Computed values

Within PET-OMat-S (machine-learned potential), Ru6Co4CuNi [P3m1] is found to have a unit-cell volume of 151.8 Å³, a number of atoms in the cell of 12 and a volume per atom of 12.65 Å³.
Within r²SCAN, Ca3BiMn4O12 [Pm] is found to have a unit-cell volume of 213.8 Å³, a number of atoms in the cell of 20 and a volume per atom of 10.69 Å³.
Fe [Fm-3m] was studied in GGA-PBE, where its unit-cell volume (4 atoms) equals 42.12 Å³.
cubic BN was studied in rev-vdW-DF2, where its unit-cell volume (Z = 4) equals 47.61 Å³ and its volume per atom equals 5.951 Å³.
pyrochlore Tl2Mn2O7 was studied in r²SCAN, where its unit-cell volume (88 atoms) equals 971.5 Å³.
Ta2Pt [P4/nmm] was studied in r²SCAN, where its unit-cell volume equals 102.9 Å³ and its number of formula units Z equals 2.
Ti4CuAgAl6 [C2/m] was studied in MACE-MPA-0 (machine-learned potential), where its unit-cell volume (24 atoms) equals 377.8 Å³ and its volume per atom equals 15.74 Å³.
GdCoPb2Si [Fmm2] was studied in r²SCAN, where its unit-cell volume (20 atoms) equals 442.8 Å³.
Sc2NO [R-3m] was studied in GGA-PBEsol, where its unit-cell volume (hexagonal axes) equals 131.9 Å³ and its number of atoms in the cell equals 12.
Within EAM (force field), W3Ti2 [I4/mmm] is found to have a unit-cell volume of 164.9 Å³ and a number of formula units Z of 2.
CdMg3S3Te [R3m] was studied in N12, where its unit-cell volume (hexagonal axes) equals 598.4 Å³ and its number of atoms in the cell equals 24.
Cu5NiSe8 [F-43m] was studied in PET-OMat-S (machine-learned potential), where its unit-cell volume (Z = 4) equals 1077 Å³ and its volume per atom equals 19.24 Å³.
Within PW91, PdSi [P6_3/mmc] is found to have a unit-cell volume of 64.29 Å³, a number of formula units Z of 2 and a volume per atom of 16.07 Å³.
Within r²SCAN, Hf5ZrNb2Mn11 [Pm] is found to have a unit-cell volume (Z = 1) of 310.8 Å³.
CdHg2SeTe2 [C2] was studied in GGA-PBEsol, where its unit-cell volume (12 atoms) equals 344.2 Å³.
HfZr3Ir4Ni4 [Cm] was studied in HSE06, where its unit-cell volume equals 376.7 Å³ and its number of formula units Z equals 2.
Within r²SCAN, WAlSi [Fdd2] is found to have a unit-cell volume (24 atoms) of 340.1 Å³.
Within MACE-MPA-0+D3(BJ) (machine-learned potential), SrAl2TiO6 [I-42m] is found to have a unit-cell volume (Z = 2) of 199.7 Å³.
Ru4PtGa5 [P4/mmm] was studied in r²SCAN, where its unit-cell volume (Z = 1) equals 137.0 Å³ and its volume per atom equals 13.70 Å³.
Within HSE06, Cs3Rb2CuBi2 [R-3m] is found to have a unit-cell volume (hexagonal axes) of 1079 Å³ and a number of atoms in the cell of 24.
tolbachite (CuCl2) was studied in r2SCAN+D3, where its unit-cell volume (Z = 2) equals 128.1 Å³ and its volume per atom equals 21.35 Å³.
Mg2ZrGeO6 [R3] was studied in GGA-PBE, where its unit-cell volume (hexagonal axes, 30 atoms) equals 325.5 Å³ and its volume per atom equals 10.85 Å³.
ZnS [P3m1] was studied in rVV10, where its unit-cell volume (Z = 24) equals 976.1 Å³ and its volume per atom equals 20.34 Å³.
Within r2SCAN+U, CoFeF6 [P-1] is found to have a unit-cell volume (Z = 1) of 98.80 Å³ and a volume per atom of 12.35 Å³.
Within PET-OMat-S (machine-learned potential), FeCoSn4 [I422] is found to have a unit-cell volume (Z = 2) of 227.6 Å³.
La2WO6 [C2/m] was studied in GGA-PBEsol, where its unit-cell volume (36 atoms) equals 513.4 Å³.
AlN was studied in MACE-MPA-0 (machine-learned potential), where its unit-cell volume (4 atoms) equals 42.71 Å³.
Y3Pt4Ge4 [Immm] was studied in r²SCAN, where its unit-cell volume equals 409.0 Å³ and its number of atoms in the cell equals 22.
Within optB88-vdW, Sn2S2SeTe [P3m1] is found to have a unit-cell volume of 162.5 Å³, a number of formula units Z of 1 and a volume per atom of 27.08 Å³.
Cs2AuInBr6 [Fm-3m] was studied in GGA-PBE, where its unit-cell volume equals 1397 Å³ and its number of formula units Z equals 4.
Within rigid-ion Morse (force field), Sn2SiGeO8 [Immm] is found to have a unit-cell volume (24 atoms) of 248.7 Å³.
Within HSE06, MnF2 [I4/mmm] is found to have a unit-cell volume (Z = 2) of 69.74 Å³.